DFT results

V3Sn (Pm-3n) by DFT-r2SCAN => phonon entropy Sph(50 K) 6.8 J/(mol K), phonon entropy Sph(100 K) 30.4 J/(mol K), phonon entropy Sph(200 K) 79.2 J/(mol K), phonon entropy Sph(298 K) 114.4 J/(mol K), phonon entropy Sph(600 K) 181.6 J/(mol K), phonon entropy Sph(1000 K) 231.6 J/(mol K); vs experimental value: standard entropy = 124.7 J/(mol K) (cubic, 298 K)
SrRuO4 (I41/a) by DFT-r2SCAN => phonon entropy Sph(50 K) 15.6 J/(mol K), phonon entropy Sph(100 K) 49.2 J/(mol K), phonon entropy Sph(200 K) 108.0 J/(mol K), phonon entropy Sph(298 K) 151.8 J/(mol K), phonon entropy Sph(600 K) 242.4 J/(mol K), phonon entropy Sph(1000 K) 315.6 J/(mol K)
Sr2ZnO3 (C2/c) by DFT-r2SCAN => phonon entropy Sph(50 K) 12.6 J/(mol K), phonon entropy Sph(100 K) 45.6 J/(mol K), phonon entropy Sph(200 K) 109.2 J/(mol K), phonon entropy Sph(298 K) 157.8 J/(mol K), phonon entropy Sph(600 K) 253.8 J/(mol K), phonon entropy Sph(1000 K) 328.2 J/(mol K)
Sr-åkermanite (Sr2MgSi2O7) (P-421m) by DFT-r2SCAN => phonon entropy Sph(50 K) 16 J/(mol K), phonon entropy Sph(100 K) 59 J/(mol K), phonon entropy Sph(200 K) 148 J/(mol K), phonon entropy Sph(298 K) 222 J/(mol K), phonon entropy Sph(600 K) 390 J/(mol K), phonon entropy Sph(1000 K) 532 J/(mol K); vs experimental value: standard entropy = 56.62 cal/(mol K) (298 K)
NiGa2Te4 (P1) by r2SCAN+rVV10 => phonon entropy Sph(50 K) 50.4 J/(mol K), phonon entropy Sph(100 K) 121.8 J/(mol K), phonon entropy Sph(200 K) 223.3 J/(mol K), phonon entropy Sph(298 K) 288.4 J/(mol K), phonon entropy Sph(600 K) 408.1 J/(mol K), phonon entropy Sph(1000 K) 497.0 J/(mol K)
Na2BeGeO4 (P21/c) by DFT-r2SCAN => phonon entropy Sph(50 K) 6.4 J/(mol K), phonon entropy Sph(100 K) 32.8 J/(mol K), phonon entropy Sph(200 K) 92.0 J/(mol K), phonon entropy Sph(298 K) 143.2 J/(mol K), phonon entropy Sph(600 K) 258.4 J/(mol K), phonon entropy Sph(1000 K) 353.6 J/(mol K)
spinel Ni2GeO4 by r2SCAN+U => phonon entropy Sph(50 K) 3.5 J/(mol K), phonon entropy Sph(100 K) 21.0 J/(mol K), phonon entropy Sph(200 K) 69.3 J/(mol K), phonon entropy Sph(298 K) 115.5 J/(mol K), phonon entropy Sph(600 K) 218.4 J/(mol K), phonon entropy Sph(1000 K) 303.1 J/(mol K)
apatite-type Sr5(AsO4)3F by DFT-r2SCAN => phonon entropy Sph(50 K) 48 J/(mol K), phonon entropy Sph(100 K) 158 J/(mol K), phonon entropy Sph(200 K) 355 J/(mol K), phonon entropy Sph(298 K) 504 J/(mol K), phonon entropy Sph(600 K) 819 J/(mol K), phonon entropy Sph(1000 K) 1075 J/(mol K)
Sr4Zr4O11 (Pm) by DFT-r2SCAN => phonon entropy Sph(50 K) 34 J/(mol K), phonon entropy Sph(100 K) 129 J/(mol K), phonon entropy Sph(200 K) 315 J/(mol K), phonon entropy Sph(298 K) 462 J/(mol K), phonon entropy Sph(600 K) 760 J/(mol K), phonon entropy Sph(1000 K) 996 J/(mol K)
CaLa2B10O19 (C2) by DFT-r2SCAN => phonon entropy Sph(50 K) 19 J/(mol K), phonon entropy Sph(100 K) 83 J/(mol K), phonon entropy Sph(200 K) 234 J/(mol K), phonon entropy Sph(298 K) 381 J/(mol K), phonon entropy Sph(600 K) 755 J/(mol K), phonon entropy Sph(1000 K) 1110 J/(mol K)
BaTa2O6 (C2/m) by DFT-r2SCAN => phonon entropy Sph(50 K) 22.5 J/(mol K), phonon entropy Sph(100 K) 63.9 J/(mol K), phonon entropy Sph(200 K) 142.2 J/(mol K), phonon entropy Sph(298 K) 205.2 J/(mol K), phonon entropy Sph(600 K) 339.3 J/(mol K), phonon entropy Sph(1000 K) 448.2 J/(mol K)
MgSe (R3m) by r2SCAN+rVV10 => phonon entropy Sph(50 K) 8.6 J/(mol K), phonon entropy Sph(100 K) 22.8 J/(mol K), phonon entropy Sph(200 K) 47.2 J/(mol K), phonon entropy Sph(298 K) 64.8 J/(mol K), phonon entropy Sph(600 K) 98.0 J/(mol K), phonon entropy Sph(1000 K) 123.2 J/(mol K); vs experimental value: MgSe (phase not stated): standard entropy = 62.8 J/(mol K) (298 K)
Ca5As4P4 (C2/m) by DFT-r2SCAN => phonon entropy Sph(50 K) 34 J/(mol K), phonon entropy Sph(100 K) 122 J/(mol K), phonon entropy Sph(200 K) 282 J/(mol K), phonon entropy Sph(298 K) 395 J/(mol K), phonon entropy Sph(600 K) 611 J/(mol K), phonon entropy Sph(1000 K) 775 J/(mol K)
ordered Mg0.25Hg0.25Cd0.5Se (I-42m) by r2SCAN+rVV10 => phonon entropy Sph(50 K) 17.8 J/(mol K), phonon entropy Sph(100 K) 37.4 J/(mol K), phonon entropy Sph(200 K) 65.8 J/(mol K), phonon entropy Sph(298 K) 84.4 J/(mol K), phonon entropy Sph(600 K) 118.4 J/(mol K), phonon entropy Sph(1000 K) 143.8 J/(mol K)
MnTa2O6 (Pbcn) by r2SCAN+U => phonon entropy Sph(50 K) 10.8 J/(mol K), phonon entropy Sph(100 K) 43.2 J/(mol K), phonon entropy Sph(200 K) 114.3 J/(mol K), phonon entropy Sph(298 K) 174.6 J/(mol K), phonon entropy Sph(600 K) 308.7 J/(mol K), phonon entropy Sph(1000 K) 416.7 J/(mol K)
TbBi2O4Cl (P4/mmm) by DFT-r2SCAN => phonon entropy Sph(50 K) 24.0 J/(mol K), phonon entropy Sph(100 K) 72.8 J/(mol K), phonon entropy Sph(200 K) 156.0 J/(mol K), phonon entropy Sph(298 K) 219.2 J/(mol K), phonon entropy Sph(600 K) 347.2 J/(mol K), phonon entropy Sph(1000 K) 446.4 J/(mol K)